Calculated properties

## NaLiH4O2BrI in Pm
PBEsol results
lowest optical phonon at the zone centre (negative if imaginary): 21.29 cm⁻¹
mean electronic relative permittivity: 3.004
long-wavelength refractive index (mean over directions): 1.733

## LaSc5In4 in P4/mmm
r2SCAN results
mean Bader charge (La): -0.29 e
mean Bader charge (Sc): 1.15 e
mean Bader charge (In): -1.36 e